Simulation summary

Task: estimate the SevenNet-0 (machine-learned potential) result for TiNbCoAl$_{3}$ (Amm2) (remark: doubtful: it relaxed to a cell whose proportions differ from the given one's by over 8%).
Answer: unit cell volume (12 atoms) 179.6 Å³

Q: What does PBE+D3 give for BiSbTe$_{3}$ (R3m)?
A: The unit cell volume (hexagonal axes, 15 atoms) is 513.0 Å³.

Q: What does GGA-PBE give for Gd$_{2}$O$_{3}$ (Fddd)?
A: The unit cell volume (80 atoms) is 1402 Å³.

Q: What does HSEsol give for CoCu4Al2 (R-3m) (remark: doubtful)?
A: The unit cell volume (hexagonal axes) is 258.7 Å³ and the number of atoms in the cell is 21.

Task: estimate the GGA-PBEsol result for LiIrGa$_{2}$ (Fm$\bar{3}$m).
Answer: unit cell volume 217.7 Å³ and number of atoms in the cell 16

Task: estimate the GGA-PBEsol result for Fr$_{2}$CdH$_{4}$ (I4/mmm).
Answer: unit cell volume 283.5 Å³ and number of formula units Z 2

Q: What does GGA-PBE give for MnFe$_{2}$Co$_{2}$Ni$_{7}$ (Pmmm)?
A: The unit cell volume (Z = 1) is 134.2 Å³ and the volume per atom is 11.18 Å³.

Q: What does SevenNet-0 (machine-learned potential) give for Sc$_{2}$InGaO$_{6}$ (P$\bar{3}$m1)?
A: The unit cell volume is 126.2 Å³ and the number of formula units Z is 1.

Q: What does optB88-vdW give for hexagonal Cs1 Ir1 S2 (P6_3/mmc)?
A: The unit cell volume (Z = 2) is 182.7 Å³ and the volume per atom is 22.84 Å³.

Task: estimate the GGA-PBEsol result for NbN (P$\bar{6}$2m).
Answer: unit cell volume 67.06 Å³, number of atoms in the cell 6 and volume per atom 11.18 Å³

Task: estimate the GGA-PBEsol result for monoclinic Pb1 S2 Se2 Si1 (C2).
Answer: unit cell volume (12 atoms) 323.9 Å³

Q: What does r²SCAN+rVV10 give for BaAlGeH (P3m1)?
A: The unit cell volume is 84.92 Å³ and the number of atoms in the cell is 4.